Ag2HgSiS4 (I-42m, no. 121), electrons | HSE06+SOC | Seebeck coefficient at 300 K (doping 1e+18 per cm³): -298 μV/K | Seebeck coefficient at 300 K (doping 1e+19 per cm³): -125 μV/K | Seebeck coefficient at 300 K (doping 1e+20 per cm³): -34 μV/K
Cd4BeTe5 (I-4, no. 82), electrons | HSE06+SOC | Seebeck coefficient at 300 K (doping 1e+18 per cm³): -227 μV/K | Seebeck coefficient at 300 K (doping 1e+19 per cm³): -79 μV/K | Seebeck coefficient at 300 K (doping 1e+20 per cm³): -22 μV/K
Cu2GeO3 (Imm2, no. 44), holes | HSE06+SOC | Seebeck coefficient at 300 K (doping 1e+18 per cm³): 652 μV/K | Seebeck coefficient at 300 K (doping 1e+19 per cm³): 454 μV/K | Seebeck coefficient at 300 K (doping 1e+20 per cm³): 262 μV/K | Seebeck coefficient at 300 K (doping 1e+21 per cm³): 108 μV/K
LiBaAlF6 (P21/c), electrons | HSE06+SOC | Seebeck coefficient at 300 K (doping 1e+18 per cm³): -420 μV/K | Seebeck coefficient at 300 K (doping 1e+19 per cm³): -227 μV/K | Seebeck coefficient at 300 K (doping 1e+20 per cm³): -75 μV/K
Zn2MoO4(SeO3) (P2_1, no. 4), holes | r2SCAN+SOC (remark: The holes are so heavy that they may hop rather than move in bands, which the calculation assumes) | Seebeck coefficient at 300 K (doping 1e+18 per cm³): 720 μV/K | Seebeck coefficient at 300 K (doping 1e+19 per cm³): 522 μV/K | Seebeck coefficient at 300 K (doping 1e+20 per cm³): 325 μV/K | Seebeck coefficient at 300 K (doping 1e+21 per cm³): 142 μV/K
TiSb2 (titanium diantimonide) (I4/mcm, no. 140), electrons | r2SCAN+SOC (remark: The undoped crystal's own electrons and holes change the coefficient by 10 μV/K or more up to 10²¹ per cm³ at 300 K, up to 10²¹ at 600 K and up to 10²¹ at 900 K, and the second set's often at heavier doping and lower temperature too. Those values hang on the overlap, and on giving electrons and holes the same relaxation time. HSE06 gives these bands no gap) | Seebeck coefficient at 300 K (doping 1e+18 per cm³): -22 μV/K | Seebeck coefficient at 300 K (doping 1e+19 per cm³): -22 μV/K | Seebeck coefficient at 300 K (doping 1e+20 per cm³): -24 μV/K | Seebeck coefficient at 300 K (doping 1e+21 per cm³): -31 μV/K
tetragonal yttrium niobate (I4_1/a, no. 88), holes | HSE06+SOC | Seebeck coefficient at 300 K (doping 1e+18 per cm³): 730 μV/K | Seebeck coefficient at 300 K (doping 1e+19 per cm³): 532 μV/K | Seebeck coefficient at 300 K (doping 1e+20 per cm³): 336 μV/K | Seebeck coefficient at 300 K (doping 1e+21 per cm³): 156 μV/K
MgMoN2 (P6_3/mmc, no. 194), electrons | r2SCAN+SOC (remark: The undoped crystal's own electrons and holes change the coefficient by 10 μV/K or more up to 10¹⁹ per cm³ at 900 K, and the second set's often at heavier doping and lower temperature too. Those values hang on the gap, and on giving electrons and holes the same relaxation time. r2SCAN usually makes a gap too narrow. HSE06 gives these bands a gap of 1.24 eV) | Seebeck coefficient at 300 K (doping 1e+18 per cm³): -612 μV/K | Seebeck coefficient at 300 K (doping 1e+19 per cm³): -414 μV/K | Seebeck coefficient at 300 K (doping 1e+20 per cm³): -216 μV/K | Seebeck coefficient at 300 K (doping 1e+21 per cm³): -47 μV/K